Calculated properties

Within r2SCAN meta-GGA, tetragonal Li2B2O3F2 (#82) is found to have a magnetic moment of 0.00 μB per formula unit.
spinel zinc iron oxide was studied in vdW-DF2 (remark: in its own antiferromagnetic order), where its total spin moment equals 0.00 μB/formula unit.
Within r2SCAN+rVV10, monoclinic Hg2CrTa2S6 (#12) is found to have a net moment per formula unit of 2.0 μB.
rhombohedral Cu2CrCl6 (#146) was studied in optPBE-vdW (remark: another spin order may be lower), where its magnetic moment equals 2.00 μB/formula unit.
Ni2MnIn (Pm-3m) was studied in DFT (PBE) (remark: another spin order may be lower), where its total magnetic moment per formula unit equals 4.10 μB.
trigonal Sr2LaFe3O9 (#164) was studied in vdW-DF-C09 (remark: other calculations of this phase find no net moment), where its total magnetic moment equals 9.90 μB per formula unit.
trigonal W2Se3S (#156) was studied in r2SCAN+rVV10, where its total spin moment per formula unit equals 0.00 μB.
Within r2SCAN meta-GGA, cubic EuOs4Sb12 (#204) is found to have a magnetic moment of 5.72 μB/formula unit.
Within r2SCAN meta-GGA, orthorhombic bilayer calcium ruthenate (#36) (remark: the magnetic order is undecided) is found to have a net magnetic moment of 4.00 μB per formula unit.
Within HSE06 hybrid DFT, monoclinic CaPuO4 (#12) (remark: the magnetic order is undecided) is found to have a net moment of 2.00 μB per formula unit.
Within mBEEF, NdRh2P2 (P4/nmm) (remark: doubtful: the cell isn't fully relaxed; other calculations of this phase find no net moment) is found to have a net magnetic moment of 3.38 μB per formula unit.
Within B1WC, trigonal caesium hexafluoromanganate(IV) (#164) (remark: another spin order may be lower) is found to have a magnetic moment of 3.00 μB per formula unit.
Within r2SCAN meta-GGA, LaRu (Cmcm) is found to have a total spin moment of 0.00 μB/formula unit.
Within r2SCAN+rVV10, tetragonal In2SiSe (#122) is found to have a net moment per formula unit of 0.00 μB.
rock-salt ScSb (Fm-3m) was studied in DFT (PBEsol), where its net magnetic moment equals 0.00 μB per formula unit.
hexagonal Y3FeAl3Ge2 (#189) was studied in r2SCAN meta-GGA, where its magnetic moment per formula unit equals 0.00 μB.
tetragonal IrPt8 (#139) was studied in r2SCAN meta-GGA, where its magnetic moment equals 1.29 μB per formula unit.
Within r2SCAN meta-GGA, tetragonal HgPdF4 (#127) is found to have a magnetic moment of 0.00 μB/formula unit.
Within r2SCAN meta-GGA, Pt4Sn (I4/m) is found to have a net moment per formula unit of 0.00 μB.
orthorhombic K2Pt2Sn (#71) was studied in DFT (PBE), where its total spin moment equals 0.00 μB/formula unit.
tetragonal Lu2Mn3Si5 (#128) was studied in r2SCAN meta-GGA (remark: the magnetic order is undecided), where its magnetic moment equals 1.66 μB per formula unit.
orthorhombic MnCo4MgAl2 (#47) was studied in mBEEF (remark: another spin order may be lower), where its magnetic moment equals 5.95 μB per formula unit.
Within DFT-LDA, orthorhombic Pb2SbVO6 (#38) (remark: doubtful: the run may have ended in a false, metastable or unconverged electronic or spin state; another spin order may be lower) is found to have a magnetic moment of 1.53 μB/formula unit.
Within DFT (PBEsol), tetragonal LuVNO (#123) is found to have a magnetic moment per formula unit of 0.00 μB.
Within HSE06+D3, rhombohedral Cd3(OH)2Cl4 (#166) is found to have a total magnetic moment per formula unit of 0.00 μB.
Within r2SCAN meta-GGA, hexagonal CeNiGe (#194) (remark: the magnetic order is undecided) is found to have a total spin moment of 0.00 μB per formula unit.
Within LDA+U, orthorhombic VNF (#65) (remark: not the ground state) is found to have a total spin moment of 1.00 μB/formula unit.
Within optB86b-vdW, ScSbCo2O6 (R3) (remark: not the ground state) is found to have a net magnetic moment of 6.0 μB/formula unit.
Within r2SCAN meta-GGA, rhombohedral KAcMnWO6 (#146) is found to have a total spin moment per formula unit of 0.00 μB.
hexagonal W7Te6S8 (#174) was studied in HSE06+D3, where its total spin moment equals 0.00 μB per formula unit.
tetragonal NdOI (#129) was studied in rVV10+SOC (remark: other calculations of this phase find no net moment), where its net moment equals 2.96 μB/formula unit.
Ni15O28 (P-1) was studied in r2SCAN+U, where its total spin moment equals 1.00 μB per formula unit.